Simulation summary

crystal & space group & case & method & result \\
\hline
LaMgSi & P4/nmm, no. 129 & - & r2SCAN meta-GGA & density ρ 4.35 g/cm^3; cohesive energy (E$_{coh}$) 4.02 eV/atom; density of states at the Fermi level 0.291 per eV per atom \\
Ni$_2$Be$_9$Si & R3m, no. 160 & without spin polarization & r2SCAN meta-GGA & density ρ 3.76 g/cm^3; cohesive energy (E$_{coh}$) 4.21 eV/atom; density of states at the Fermi level 0.153 per eV per atom \\
ZnFeInO$_4$ & R3m, no. 160 & - & r2SCAN+U+rVV10 & density ρ 6.05 g/cm^3; E$_{hull}$ (compound itself excluded from the hull) 13 meV/atom \\
cubic perovskite ThTaN$_3$ & - & - & r2SCAN meta-GGA & density ρ 11.42 g/cm^3; E$_{hull}$ (compound itself excluded from the hull) 227 meV/atom; cohesive energy (E$_{coh}$) 7.14 eV/atom \\